With r2SCAN + SOC, we obtain for mobile holes (h⁺) in I-copper tungsten sulfide in I-42m a maximum PF/τ at 300 K of 17 ×10¹⁰ W/(m K² s), a maximum PF/τ at 600 K of 37 ×10¹⁰ W/(m K² s) and a maximum PF/τ at 900 K of 51 ×10¹⁰ W/(m K² s).
With r2SCAN + SOC, we obtain for mobile holes (h⁺) in monoclinic K2Cu2ThS4 in C2/m (remark: The undoped crystal's own electrons and holes change the coefficient by 10 μV/K or more up to 10¹⁸ per cm³ at 900 K, and the second set's often at heavier doping and lower temperature too. Those values hang on the gap, and on giving electrons and holes the same relaxation time. r2SCAN usually makes a gap too narrow. HSE06 gives these bands a gap of 1.95 eV) a maximum PF/τ at 300 K of 12 ×10¹⁰ W/(m K² s), a maximum PF/τ at 600 K of 18 ×10¹⁰ W/(m K² s) and a maximum PF/τ at 900 K of 21 ×10¹⁰ W/(m K² s).
Calculations on holes in Ca2AgScTe4 in P2/m with r2SCAN + SOC (remark: The undoped crystal's own electrons and holes change the coefficient by 10 μV/K or more up to 10¹⁹ per cm³ at 600 K and up to 10²⁰ at 900 K, and the second set's often at heavier doping and lower temperature too. Those values, of which some even have their sign reversed, hang on the gap, and on giving electrons and holes the same relaxation time. r2SCAN usually makes a gap too narrow. HSE06 gives these bands a gap of 0.77 eV) yield a maximum PF/τ at 300 K of 4.2 ×10¹⁰ W/(m K² s), a maximum PF/τ at 600 K of 12 ×10¹⁰ W/(m K² s) and a maximum PF/τ at 900 K of 21 ×10¹⁰ W/(m K² s).
Calculations on mobile holes (h⁺) in orthorhombic Ga2GeO5 in Pnnm with r2SCAN + SOC (remark: The holes are so heavy that they may hop rather than move in bands, which the calculation assumes) yield a maximum PF/τ at 300 K of 8.7 ×10¹⁰ W/(m K² s), a maximum PF/τ at 600 K of 12 ×10¹⁰ W/(m K² s) and a maximum PF/τ at 900 K of 14 ×10¹⁰ W/(m K² s).
With HSE06 + SOC, we obtain for holes in MgHfN2 in I41/amd a peak thermoelectric power factor per relaxation time at 300 K for a thermopower magnitude of 100 μV/K or more of 5.8 ×10¹⁰ W/(m K² s) and a peak thermoelectric power factor per relaxation time at 600 K for a thermopower magnitude of 100 μV/K or more of 22 ×10¹⁰ W/(m K² s).
With r2SCAN + SOC, we obtain for electrons as charge carriers in hexagonal HoMgIn in P-62m (remark: The undoped crystal's own electrons and holes change the coefficient by 10 μV/K or more up to 10²¹ per cm³ at 300 K, up to 10²¹ at 600 K and up to 10²¹ at 900 K, and the second set's often at heavier doping and lower temperature too. Those values hang on the overlap, and on giving electrons and holes the same relaxation time. r2SCAN can close a real gap. In the DFT code and without spin-orbit coupling, HSE06 gives these bands no gap) a maximum PF/τ at 300 K of 2.1 ×10¹⁰ W/(m K² s), a maximum PF/τ at 600 K of 8.0 ×10¹⁰ W/(m K² s) and a maximum PF/τ at 900 K of 14 ×10¹⁰ W/(m K² s).
With HSE06 + SOC, we obtain for mobile holes (h⁺) in monoclinic CaLa2PtO6 in P21/c (remark: The holes are so heavy that they may hop rather than move in bands, which the calculation assumes) a maximum PF/τ at 300 K of 6.2 ×10¹⁰ W/(m K² s), a maximum PF/τ at 600 K of 8.2 ×10¹⁰ W/(m K² s) and a maximum PF/τ at 900 K of 7.9 ×10¹⁰ W/(m K² s).
With r2SCAN + SOC, we obtain for electrons as charge carriers in tetragonal YAgOTe in P4/nmm a maximum PF/τ at 300 K of 28 ×10¹⁰ W/(m K² s), a maximum PF/τ at 600 K of 70 ×10¹⁰ W/(m K² s) and a maximum PF/τ at 900 K of 96 ×10¹⁰ W/(m K² s).
Calculations on mobile holes (h⁺) in triclinic NbS2Br2 in P-1 with HSE06 + SOC yield a maximum PF/τ at 300 K of 11 ×10¹⁰ W/(m K² s), a maximum PF/τ at 600 K of 15 ×10¹⁰ W/(m K² s) and a maximum PF/τ at 900 K of 14 ×10¹⁰ W/(m K² s).
With r2SCAN + SOC, we obtain for mobile holes (h⁺) in monoclinic titanium pyroarsenate (TiAs2O7) in C2/c a maximum PF/τ at 300 K of 8.4 ×10¹⁰ W/(m K² s), a maximum PF/τ at 600 K of 13 ×10¹⁰ W/(m K² s) and a maximum PF/τ at 900 K of 14 ×10¹⁰ W/(m K² s).
With HSE06 + SOC, we obtain for electrons in Mg5Pd10Si16 in F-43m a maximum PF/τ at 300 K of 25 ×10¹⁰ W/(m K² s), a maximum PF/τ at 600 K of 20 ×10¹⁰ W/(m K² s) and a maximum PF/τ at 900 K of 13 ×10¹⁰ W/(m K² s).
Calculations on electrons as charge carriers in rhombohedral K2Ca(CO3)2 in R-3m with r2SCAN + SOC yield a maximum PF/τ at 300 K of 5.3 ×10¹⁰ W/(m K² s), a maximum PF/τ at 600 K of 17 ×10¹⁰ W/(m K² s) and a maximum PF/τ at 900 K of 30 ×10¹⁰ W/(m K² s).
With r2SCAN + SOC, we obtain for holes in Cu2AlBS4 in I-4 a maximum PF/τ at 300 K of 22 ×10¹⁰ W/(m K² s), a maximum PF/τ at 600 K of 40 ×10¹⁰ W/(m K² s) and a maximum PF/τ at 900 K of 46 ×10¹⁰ W/(m K² s).
Calculations on mobile holes (h⁺) in orthorhombic calcium metaplumbate with HSE06 + SOC yield a maximum PF/τ at 300 K of 25 ×10¹⁰ W/(m K² s), a maximum PF/τ at 600 K of 52 ×10¹⁰ W/(m K² s) and a maximum PF/τ at 900 K of 65 ×10¹⁰ W/(m K² s).
With DFT-HSE06, we obtain for mobile holes (h⁺) in rhombohedral TlNdSe2 in R-3m a maximum PF/τ at 300 K of 2.2 ×10¹⁰ W/(m K² s), a maximum PF/τ at 600 K of 6.0 ×10¹⁰ W/(m K² s) and a maximum PF/τ at 900 K of 11 ×10¹⁰ W/(m K² s).
With r2SCAN + SOC, we obtain for holes in Ag2Al2Te3S in C2 a peak thermoelectric power factor per relaxation time at 300 K for a thermopower magnitude of 100 μV/K or more of 5.4 ×10¹⁰ W/(m K² s).